compound, space group, method, bulk-to-shear modulus ratio, vl [km/s], transverse acoustic velocity [km/s], average acoustic velocity [km/s], Debye temp. [K], "κL,min [W/mK]"
Ba2MgHfS5, Cmc21, r²SCAN+rVV10, 1.82, 4.21, 2.37, 2.64, 268, 0.58